DFT results

neodymium molybdenum carbide (Nd2MoC2) (space group P42/mnm, tetragonal); r2SCAN; energy above the hull (EAH): 0.0 meV atom⁻¹; DOS at the Fermi level: 0.42 per eV per atom; bare Sommerfeld coefficient: 4.95 mJ/(mol K²); crystallographic density Dx: 7.70 g/cc
lithium barium protactinium oxide (Li2Ba3PaO6) (space group P-3m1, trigonal); r2SCAN; energy above the hull (EAH): 52 meV atom⁻¹; cohesive energy (E_coh): 5.58 eV/atom; DOS at the Fermi level: 0.13 per eV per atom; bare Sommerfeld coefficient: 3.7 mJ/(mol K²); crystallographic density Dx: 5.53 g/cc; formation energy per atom including spin-orbit coupling: -2.867 eV/atom
strontium copper silicide (SrCu2Si) (space group Cmcm, orthorhombic); r2SCAN; energy above the hull (EAH): 81 meV atom⁻¹; cohesive energy (E_coh): 3.80 eV/atom; DOS at the Fermi level: 0.46 per eV per atom; bare Sommerfeld coefficient: 4.32 mJ/(mol K²); crystallographic density Dx: 5.30 g/cc
Rh-Pd-In-Sn compound RhPdInSn (space group F-43m, cubic); r2SCAN; energy above the hull (EAH): 118 meV atom⁻¹; cohesive energy (E_coh): 4.21 eV/atom; DOS at the Fermi level: 0.43 per eV per atom; bare Sommerfeld coefficient: 4.08 mJ/(mol K²); crystallographic density Dx: 10.66 g/cc; formation energy per atom including spin-orbit coupling: -0.407 eV/atom
V-Fe compound V2Fe3 (space group I4/mmm, tetragonal); r2SCAN; energy above the hull (EAH): 25 meV atom⁻¹; cohesive energy (E_coh): 4.76 eV/atom; DOS at the Fermi level: 0.60 per eV per atom; bare Sommerfeld coefficient: 7.05 mJ/(mol K²); crystallographic density Dx: 7.19 g/cc
Ba5La (space group Cm); r2SCAN; energy above the hull (EAH): 44 meV atom⁻¹; cohesive energy (E_coh): 2.31 eV/atom; DOS at the Fermi level: 0.82 per eV per atom; bare Sommerfeld coefficient: 11.64 mJ/(mol K²); crystallographic density Dx: 3.80 g/cc
YScHg (space group P21/m); r2SCAN; energy above the hull (EAH): 26 meV atom⁻¹; cohesive energy (E_coh): 3.31 eV/atom; DOS at the Fermi level: 0.37 per eV per atom; bare Sommerfeld coefficient: 2.61 mJ/(mol K²); crystallographic density Dx: 7.29 g/cc; formation energy per atom including spin-orbit coupling: -0.504 eV/atom
scandium ruthenium gallium silicide (Sc2Ru5GaSi2) (space group P4/mbm, tetragonal); r2SCAN; energy above the hull (EAH): 0.0 meV atom⁻¹; cohesive energy (E_coh): 5.88 eV/atom; DOS at the Fermi level: 0.63 per eV per atom; bare Sommerfeld coefficient: 15.0 mJ/(mol K²); crystallographic density Dx: 8.10 g/cc
HfTiInC (space group P-3m1); r2SCAN; energy above the hull (EAH): 24 meV atom⁻¹; cohesive energy (E_coh): 6.05 eV/atom; DOS at the Fermi level: 0.27 per eV per atom; bare Sommerfeld coefficient: 2.52 mJ/(mol K²); crystallographic density Dx: 8.97 g/cc; formation energy per atom including spin-orbit coupling: -0.786 eV/atom
Ti-W-Al compound Ti5WAl2 (space group I4/mmm, tetragonal); r2SCAN; energy above the hull (EAH): 36 meV atom⁻¹; cohesive energy (E_coh): 5.08 eV/atom; DOS at the Fermi level: 0.45 per eV per atom; bare Sommerfeld coefficient: 8.48 mJ/(mol K²); crystallographic density Dx: 6.02 g/cc; formation energy per atom including spin-orbit coupling: -0.253 eV/atom
magnesium iridium tin silicide (Mg4Ir2SnSi) (space group P-6m2, hexagonal); r2SCAN; energy above the hull (EAH): 64 meV atom⁻¹; cohesive energy (E_coh): 4.11 eV/atom; DOS at the Fermi level: 0.29 per eV per atom; bare Sommerfeld coefficient: 5.44 mJ/(mol K²); crystallographic density Dx: 7.25 g/cc; formation energy per atom including spin-orbit coupling: -0.471 eV/atom
Ca2Ni6SiB (space group R-3m); r2SCAN; energy above the hull (EAH): 51 meV atom⁻¹; cohesive energy (E_coh): 4.63 eV/atom; DOS at the Fermi level: 0.45 per eV per atom; bare Sommerfeld coefficient: 10.5 mJ/(mol K²); crystallographic density Dx: 5.60 g/cc
CsFe2SnCl8 (space group C2/m); r²SCAN+U+rVV10; energy above the hull (EAH): 163 meV atom⁻¹; DOS at the Fermi level: 0.67 per eV per atom; bare Sommerfeld coefficient: 18.8 mJ/(mol K²); crystallographic density Dx: 3.08 g/cc; formation energy per atom including spin-orbit coupling: -1.263 eV/atom
lanthanum gold arsenide (LaAuAs) (space group P3m1, trigonal); r2SCAN; energy above the hull (EAH): 108 meV atom⁻¹; cohesive energy (E_coh): 4.52 eV/atom; DOS at the Fermi level: 0.51 per eV per atom; bare Sommerfeld coefficient: 3.60 mJ/(mol K²); crystallographic density Dx: 9.45 g/cc; formation energy per atom including spin-orbit coupling: -1.137 eV/atom
VTeSe4 (space group P-1, triclinic); r²SCAN+rVV10; energy above the hull (EAH): 79 meV atom⁻¹; cohesive energy (E_coh): 3.40 eV/atom; DOS at the Fermi level: 0.21 per eV per atom; bare Sommerfeld coefficient: 2.94 mJ/(mol K²); crystallographic density Dx: 5.48 g/cc; formation energy per atom including spin-orbit coupling: -0.358 eV/atom
La-Mg-Sn compound LaMg4Sn2 (space group P42/mnm, tetragonal); r2SCAN; energy above the hull (EAH): 19 meV atom⁻¹; cohesive energy (E_coh): 2.88 eV/atom; DOS at the Fermi level: 0.31 per eV per atom; bare Sommerfeld coefficient: 5.11 mJ/(mol K²); crystallographic density Dx: 4.43 g/cc; formation energy per atom including spin-orbit coupling: -0.415 eV/atom
MnRu (space group Pm-3m); r2SCAN; energy above the hull (EAH): 0.0 meV atom⁻¹; cohesive energy (E_coh): 4.88 eV/atom; DOS at the Fermi level: 0.48 per eV per atom; bare Sommerfeld coefficient: 2.28 mJ/(mol K²); crystallographic density Dx: 9.66 g/cc
BaCePt2As2 (space group P-3m1); r2SCAN; energy above the hull (EAH): 0.0 meV atom⁻¹; cohesive energy (E_coh): 5.15 eV/atom; DOS at the Fermi level: 0.82 per eV per atom; bare Sommerfeld coefficient: 11.64 mJ/(mol K²); crystallographic density Dx: 9.48 g/cc; formation energy per atom including spin-orbit coupling: -1.274 eV/atom
cobalt rhodium phosphide (CoRhP) (space group F-43m, cubic); r2SCAN; energy above the hull (EAH): 54 meV atom⁻¹; cohesive energy (E_coh): 5.11 eV/atom; DOS at the Fermi level: 0.39 per eV per atom; bare Sommerfeld coefficient: 2.76 mJ/(mol K²); crystallographic density Dx: 8.47 g/cc
sodium gallium tin sulfide (Na3GaSn3S8) (space group R-3m, rhombohedral); r2SCAN; energy above the hull (EAH): 87 meV atom⁻¹; cohesive energy (E_coh): 3.43 eV/atom; DOS at the Fermi level: 0.26 per eV per atom; bare Sommerfeld coefficient: 9.3 mJ/(mol K²); crystallographic density Dx: 3.74 g/cc; formation energy per atom including spin-orbit coupling: -0.792 eV/atom
Hf-Pd-Cu compound HfPdCu (space group P4/nmm, tetragonal); r2SCAN; energy above the hull (EAH): 22 meV atom⁻¹; cohesive energy (E_coh): 5.31 eV/atom; DOS at the Fermi level: 0.32 per eV per atom; bare Sommerfeld coefficient: 2.28 mJ/(mol K²); crystallographic density Dx: 12.07 g/cc; formation energy per atom including spin-orbit coupling: -0.522 eV/atom
Sc8Ge3Te4Se (space group R-3m, rhombohedral); r2SCAN; energy above the hull (EAH): 0.0 meV atom⁻¹; cohesive energy (E_coh): 4.78 eV/atom; DOS at the Fermi level: 0.32 per eV per atom; bare Sommerfeld coefficient: 12.2 mJ/(mol K²); crystallographic density Dx: 5.21 g/cc; formation energy per atom including spin-orbit coupling: -1.307 eV/atom
La6Ir2Te3Se (space group C2/m, monoclinic); r²SCAN+rVV10; energy above the hull (EAH): 0.0 meV atom⁻¹; cohesive energy (E_coh): 5.81 eV/atom; DOS at the Fermi level: 0.48 per eV per atom; bare Sommerfeld coefficient: 13.4 mJ/(mol K²); crystallographic density Dx: 7.57 g/cc; formation energy per atom including spin-orbit coupling: -1.567 eV/atom
Ni5Cu2Zn (space group I4/mmm); r2SCAN; energy above the hull (EAH): 38 meV atom⁻¹; cohesive energy (E_coh): 4.09 eV/atom; DOS at the Fermi level: 0.69 per eV per atom; bare Sommerfeld coefficient: 13.04 mJ/(mol K²); crystallographic density Dx: 9.21 g/cc
Sc-Cr-Al compound ScCrAl5 (space group P4/mmm, tetragonal); r2SCAN; energy above the hull (EAH): 109 meV atom⁻¹; cohesive energy (E_coh): 3.89 eV/atom; DOS at the Fermi level: 0.37 per eV per atom; bare Sommerfeld coefficient: 6.16 mJ/(mol K²); crystallographic density Dx: 3.16 g/cc
Cu3Zn (space group I4/mmm); r2SCAN; energy above the hull (EAH): 0.0 meV atom⁻¹; cohesive energy (E_coh): 3.36 eV/atom; DOS at the Fermi level: 0.27 per eV per atom; bare Sommerfeld coefficient: 2.60 mJ/(mol K²); crystallographic density Dx: 8.92 g/cc
Ba8Ag2In3 (space group Cmmm); r2SCAN; energy above the hull (EAH): 77 meV atom⁻¹; cohesive energy (E_coh): 2.56 eV/atom; DOS at the Fermi level: 0.90 per eV per atom; bare Sommerfeld coefficient: 27.4 mJ/(mol K²); crystallographic density Dx: 4.73 g/cc
SrCo3Si7 (space group R-3c); r2SCAN; energy above the hull (EAH): 175 meV atom⁻¹; cohesive energy (E_coh): 4.68 eV/atom; DOS at the Fermi level: 0.24 per eV per atom; bare Sommerfeld coefficient: 6.3 mJ/(mol K²); crystallographic density Dx: 5.07 g/cc
Sc-Ir-Zn compound Sc2Ir2Zn (space group Immm, orthorhombic); r2SCAN; energy above the hull (EAH): 82 meV atom⁻¹; cohesive energy (E_coh): 5.61 eV/atom; DOS at the Fermi level: 0.51 per eV per atom; bare Sommerfeld coefficient: 6.05 mJ/(mol K²); crystallographic density Dx: 10.24 g/cc; formation energy per atom including spin-orbit coupling: -0.847 eV/atom
chromium plutonium sulfide (Cr4PuS8) (space group R-3m, rhombohedral); r2SCAN; energy above the hull (EAH): 35 meV atom⁻¹; cohesive energy (E_coh): 4.33 eV/atom; DOS at the Fermi level: 0.29 per eV per atom; bare Sommerfeld coefficient: 8.7 mJ/(mol K²); crystallographic density Dx: 4.54 g/cc; formation energy per atom including spin-orbit coupling: -1.190 eV/atom
Sr-Mn-Pt-Ga compound Sr2MnPt4Ga3 (space group P-4m2, tetragonal); r2SCAN; energy above the hull (EAH): 9 meV atom⁻¹; cohesive energy (E_coh): 4.69 eV/atom; DOS at the Fermi level: 0.46 per eV per atom; bare Sommerfeld coefficient: 10.9 mJ/(mol K²); crystallographic density Dx: 10.31 g/cc; formation energy per atom including spin-orbit coupling: -0.864 eV/atom
cobalt platinum germanide (CoPt6Ge) (space group Fmmm, orthorhombic); r2SCAN; energy above the hull (EAH): 112 meV atom⁻¹; cohesive energy (E_coh): 5.46 eV/atom; DOS at the Fermi level: 0.67 per eV per atom; bare Sommerfeld coefficient: 12.56 mJ/(mol K²); crystallographic density Dx: 18.21 g/cc; formation energy per atom including spin-orbit coupling: -0.096 eV/atom